{"compound": "AgGe2SbTe4", "space_group": "Fmm2", "method": "r2SCAN+rVV10", "energy above hull (E_hull) [meV/atom]": 40, "cohesive energy of the solid [eV atom⁻¹]": 3.06, "DOS at E_F [per eV per atom]": 0.008, "Sommerfeld constant without mass enhancement [mJ/(mol K²)]": 0.144, "density [g/cc]": 6.63, "formation energy per atom including spin-orbit coupling [eV atom⁻¹]": -0.044}
{"compound": "YFeSi2", "space_group": "P21/m", "method": "r2SCAN", "energy above hull (E_hull) [meV/atom]": 0.0, "cohesive energy of the solid [eV atom⁻¹]": 5.16, "DOS at E_F [per eV per atom]": 0.35, "Sommerfeld constant without mass enhancement [mJ/(mol K²)]": 3.36, "density [g/cc]": 5.12}
{"compound": "Pd5AgTe", "space_group": "P4/mmm", "method": "r2SCAN", "energy above hull (E_hull) [meV/atom]": 3, "cohesive energy of the solid [eV atom⁻¹]": 3.85, "DOS at E_F [per eV per atom]": 0.38, "Sommerfeld constant without mass enhancement [mJ/(mol K²)]": 6.30, "density [g/cc]": 10.61, "formation energy per atom including spin-orbit coupling [eV atom⁻¹]": -0.180}
{"compound": "BaPd2InGa", "space_group": "P4/nmm", "method": "r2SCAN", "energy above hull (E_hull) [meV/atom]": 75, "cohesive energy of the solid [eV atom⁻¹]": 3.76, "DOS at E_F [per eV per atom]": 0.55, "Sommerfeld constant without mass enhancement [mJ/(mol K²)]": 6.45, "density [g/cc]": 7.68}
{"compound": "Ca5Ni15B4", "space_group": "P63/mmc", "method": "r2SCAN", "energy above hull (E_hull) [meV/atom]": 0.0, "cohesive energy of the solid [eV atom⁻¹]": 4.67, "DOS at E_F [per eV per atom]": 0.38, "Sommerfeld constant without mass enhancement [mJ/(mol K²)]": 21.6, "density [g/cc]": 6.13}
{"compound": "Ti2PdPt2", "space_group": "P4/mbm", "method": "r2SCAN", "energy above hull (E_hull) [meV/atom]": 67, "cohesive energy of the solid [eV atom⁻¹]": 5.82, "DOS at E_F [per eV per atom]": 0.49, "Sommerfeld constant without mass enhancement [mJ/(mol K²)]": 5.75, "density [g/cc]": 12.31, "formation energy per atom including spin-orbit coupling [eV atom⁻¹]": -0.845}
{"compound": "Na2Ba3Pd", "space_group": "Cmmm", "method": "r2SCAN", "energy above hull (E_hull) [meV/atom]": 25, "cohesive energy of the solid [eV atom⁻¹]": 2.29, "DOS at E_F [per eV per atom]": 0.62, "Sommerfeld constant without mass enhancement [mJ/(mol K²)]": 8.82, "density [g/cc]": 3.27}
{"compound": "Ti2PdBi", "space_group": "P-3m1", "method": "r2SCAN+rVV10", "energy above hull (E_hull) [meV/atom]": 69, "cohesive energy of the solid [eV atom⁻¹]": 4.55, "DOS at E_F [per eV per atom]": 0.62, "Sommerfeld constant without mass enhancement [mJ/(mol K²)]": 5.84, "density [g/cc]": 8.17, "formation energy per atom including spin-orbit coupling [eV atom⁻¹]": -0.326}
{"compound": "Sn3SbSe2", "space_group": "Pnma", "method": "r2SCAN+rVV10", "energy above hull (E_hull) [meV/atom]": 55, "cohesive energy of the solid [eV atom⁻¹]": 3.37, "DOS at E_F [per eV per atom]": 0.35, "Sommerfeld constant without mass enhancement [mJ/(mol K²)]": 4.98, "density [g/cc]": 6.29, "formation energy per atom including spin-orbit coupling [eV atom⁻¹]": -0.262}
{"compound": "BaLaAg2", "space_group": "Pmn21", "method": "r2SCAN", "energy above hull (E_hull) [meV/atom]": 33, "cohesive energy of the solid [eV atom⁻¹]": 3.16, "DOS at E_F [per eV per atom]": 0.90, "Sommerfeld constant without mass enhancement [mJ/(mol K²)]": 8.48, "density [g/cc]": 6.38}
{"compound": "HfNbAl", "space_group": "Imma", "method": "r2SCAN", "energy above hull (E_hull) [meV/atom]": 59, "cohesive energy of the solid [eV atom⁻¹]": 5.76, "DOS at E_F [per eV per atom]": 0.89, "Sommerfeld constant without mass enhancement [mJ/(mol K²)]": 6.33, "density [g/cc]": 8.77, "formation energy per atom including spin-orbit coupling [eV atom⁻¹]": -0.303}
{"compound": "Y2RuCu3Ga4", "space_group": "P-4m2", "method": "r2SCAN", "energy above hull (E_hull) [meV/atom]": 15, "cohesive energy of the solid [eV atom⁻¹]": 4.25, "DOS at E_F [per eV per atom]": 0.38, "Sommerfeld constant without mass enhancement [mJ/(mol K²)]": 8.9, "density [g/cc]": 7.35}
{"compound": "Sr4Al3Si", "space_group": "Pmm2", "method": "r2SCAN", "energy above hull (E_hull) [meV/atom]": 51, "cohesive energy of the solid [eV atom⁻¹]": 3.13, "DOS at E_F [per eV per atom]": 0.68, "Sommerfeld constant without mass enhancement [mJ/(mol K²)]": 12.88, "density [g/cc]": 2.97}
{"compound": "Ca8In2Bi", "space_group": "Immm", "method": "r2SCAN", "energy above hull (E_hull) [meV/atom]": 111, "cohesive energy of the solid [eV atom⁻¹]": 2.58, "DOS at E_F [per eV per atom]": 0.51, "Sommerfeld constant without mass enhancement [mJ/(mol K²)]": 13.3, "density [g/cc]": 3.46, "formation energy per atom including spin-orbit coupling [eV atom⁻¹]": -0.418}
{"compound": "CeTe", "space_group": "Fm-3m", "observed": "formation enthalpy -336 kJ/mol (calorimetry)", "method": "r2SCAN+rVV10", "energy above hull (E_hull) [meV/atom]": 0.0, "cohesive energy of the solid [eV atom⁻¹]": 5.11, "DOS at E_F [per eV per atom]": 1.01, "Sommerfeld constant without mass enhancement [mJ/(mol K²)]": 4.76, "density [g/cc]": 6.76, "formation energy per atom including spin-orbit coupling [eV atom⁻¹]": -1.635}
{"compound": "La6Bi3As2Se", "space_group": "C2/m", "method": "r2SCAN+rVV10", "energy above hull (E_hull) [meV/atom]": 34, "cohesive energy of the solid [eV atom⁻¹]": 5.12, "DOS at E_F [per eV per atom]": 0.24, "Sommerfeld constant without mass enhancement [mJ/(mol K²)]": 6.7, "density [g/cc]": 7.19, "formation energy per atom including spin-orbit coupling [eV atom⁻¹]": -1.633}